First-principles data

r²SCAN+rVV10 run on Cmcm InPO4(010) on P-3m1 BaMg2P2(10-11) finished: work of separation = 0.973 J/m², shortest distance across = 1.94 Å, interface dipole = 2.72 eV
r²SCAN+rVV10 run on PbFCl-type lead fluoride iodide finished: rms displacement along one axis at 0 K (Pb) = 0.041 Å, rms displacement along one axis at 0 K (I) = 0.045 Å, rms displacement along one axis at 0 K (F) = 0.070 Å
r²SCAN run on Li-Y-Cu compound LiY₂Cu₂ in P4/mbm, tetragonal, under 2 GPa (remark: doubtful) finished: density of states within about 0.2 eV of the Fermi level = 0.786 states/eV per atom
r²SCAN run on Y4Ga2Ge5 in P2/m finished: formation energy = -0.8 eV per atom
r²SCAN+rVV10 with HSE06 band edges run on cubic Rh (100)/cubic BN (110) interface (remark: this method failed a lab check: a barrier's change between two metals on one substrate) finished: electron barrier = 3.28 eV, hole barrier = 2.52 eV
r²SCAN run on Fe-Co-Ir compound FeCo₂Ir in P4/mmm, tetragonal finished: nearest neighbours (Co–Ir) = 2.52 Å, nearest neighbours (Fe–Co) = 2.52 Å
r²SCAN run on lutetium bismuth vanadium oxide (LuBiV₂O₈) in I-4, tetragonal finished: shear modulus (Hill average) = 59.21 GPa, Young's modulus (Hill average) = 157.3 GPa, elastic constant C11 = 247.8 GPa, elastic constant C12 = 127.6 GPa, elastic constant C13 = 105.5 GPa
r²SCAN run on Ti-Pd-Cu compound TiPd₁₄Cu in P4/mmm, tetragonal finished: mean Bader charge (Ti) = 1.62 e, mean Bader charge (Pd) = -0.14 e, mean Bader charge (Cu) = 0.32 e